Calculated properties

With r2SCAN+D4, we obtain for S8O [P2_1, monoclinic] a unit cell volume of 438.3 Å³, a number of atoms in the cell of 18 and a volume per atom of 24.35 Å³.
Calculations on Ta3Nb2VN6 [P3] with DFT-PBE yield a unit cell volume of 134.9 Å³ and a number of formula units Z of 1.
With DFT-HSE06, we obtain for the Sc-Zn-Ga compound ScZn4Ga2 [P2/m, monoclinic] a unit cell volume of 116.6 Å³, a number of atoms in the cell of 7 and a volume per atom of 16.66 Å³.
With PET-OMat-S (machine-learned potential), we obtain for B3Al2As4Sb [R3m, rhombohedral] a unit cell volume (hexagonal axes, Z = 3) of 559.0 Å³.
With DFT-r2SCAN, we obtain for the V-Rh-Zn compound V2Rh9Zn [P4/mmm, tetragonal] a unit cell volume of 162.2 Å³ and a number of atoms in the cell of 12.
With r2SCAN+rVV10, we obtain for ZrRu2N3 [P4/mmm] a unit cell volume of 127.0 Å³ and a number of formula units Z of 2.
With DFT-PBEsol, we obtain for ordered Au2Sb0.75As0.25 [P4mm, tetragonal] a unit cell volume (12 atoms) of 236.2 Å³.
With PET-OMat-S (machine-learned potential), we obtain for the Be-Au compound BeAu2 [I4/mmm, tetragonal] a unit cell volume of 87.35 Å³, a number of formula units Z of 2 and a volume per atom of 14.56 Å³.
Calculations on copper bismuth fluoride (CuBiF4) [R-3m, rhombohedral] with TPSS yield a unit cell volume (hexagonal axes, 18 atoms) of 257.3 Å³ and a volume per atom of 14.29 Å³.
With DFT (LDA), we obtain for VSSe [P6_3mc, hexagonal] a unit cell volume (6 atoms) of 104.6 Å³.
With DFT-PBE, we obtain for alpha-PbF2 a unit cell volume (12 atoms) of 196.4 Å³ and a volume per atom of 16.36 Å³.
With r2SCANh, we obtain for magnesium tin phosphide (MgSnP2) [Cc, monoclinic] a unit cell volume of 445.1 Å³ and a number of formula units Z of 4.
Calculations on the Ag-Cu compound Ag3Cu5 [Cmmm, orthorhombic] with DFT-HSE06 yield a unit cell volume (16 atoms) of 227.4 Å³.
With rev-vdW-DF2, we obtain for ordered Sn0.5Ge0.5Te [P2_1/m, monoclinic] a unit cell volume (8 atoms) of 240.9 Å³.
Calculations on NiAs-type PtSb [P63/mmc] with DFT (LDA) yield a unit cell volume (Z = 2) of 81.86 Å³.
Calculations on ordered In0.4Ga0.6As [I-4m2, tetragonal] with DFT-r2SCAN yield a unit cell volume (20 atoms) of 499.2 Å³.
Calculations on Mo4Fe25 [I-43m] with DFT-r2SCAN yield a unit cell volume (Z = 2) of 716.9 Å³.
With r2SCAN+rVV10, we obtain for rhodium indium antimonide (RhInSb2) [P2_1/c, monoclinic] a unit cell volume of 363.8 Å³ and a number of formula units Z of 4.
With DFT-PBEsol, we obtain for ThCr2Si2-type SrCo2Si2 [I4/mmm] a unit cell volume (Z = 2) of 159.1 Å³ and a volume per atom of 15.91 Å³.
Calculations on MgCdZn2Se4 [I-42m] with r2SCAN+D3(BJ)-ATM yield a unit cell volume (16 atoms) of 395.7 Å³ and a volume per atom of 24.73 Å³.
With DFT-r2SCAN, we obtain for Au8Cd [I4/mmm] a unit cell volume of 319.3 Å³ and a number of formula units Z of 2.
Calculations on the Be-Ta compound Be2Ta3 [P4/mbm, tetragonal] with DFT-PBEsol yield a unit cell volume (Z = 2) of 138.0 Å³.
Calculations on Mo2CF2 [P-3m1, trigonal] with vdW-DF-cx yield a unit cell volume of 61.35 Å³ and a number of atoms in the cell of 5.
Calculations on aluminum sulfide (Al2S3) [Pbcn, orthorhombic] with DFT-r2SCAN yield a unit cell volume (20 atoms) of 337.1 Å³.
With SevenNet-0+D3(BJ) (machine-learned potential), we obtain for Ba3Sr2N2S2 [Cm, monoclinic] a unit cell volume of 518.4 Å³ and a number of atoms in the cell of 18.
With PET-MAD-S 1.6 (machine-learned potential), we obtain for scandium tantalum boride (ScTaB4) [P6/mmm, hexagonal] a unit cell volume of 56.86 Å³, a number of atoms in the cell of 6 and a volume per atom of 9.476 Å³.
Calculations on the Cu-Al compound CuAl3 [Pm-3n, cubic] with DFT-PBEsol yield a unit cell volume of 119.5 Å³, a number of formula units Z of 2 and a volume per atom of 14.94 Å³.
With DFT-r2SCAN, we obtain for La2MnSiN4 [P222_1, orthorhombic] a unit cell volume of 226.7 Å³, a number of formula units Z of 2 and a volume per atom of 14.17 Å³.
With DFT-HSE06, we obtain for CuInSbS4 [Imma] a unit cell volume (Z = 4) of 597.0 Å³.
With DFT-r2SCAN, we obtain for NbMoAs4 [P1] a unit cell volume (Z = 1) of 105.6 Å³.
With DFT-r2SCAN, we obtain for the Fe-Co-Al compound FeCo3Al2 [P4/mmm, tetragonal] a unit cell volume of 68.52 Å³, a number of formula units Z of 1 and a volume per atom of 11.42 Å³.
With DFT-r2SCAN, we obtain for the Sc-Ti-Ta-Ru compound ScTi2TaRu4 [P4/mmm, tetragonal] a unit cell volume of 121.5 Å³, a number of atoms in the cell of 8 and a volume per atom of 15.19 Å³.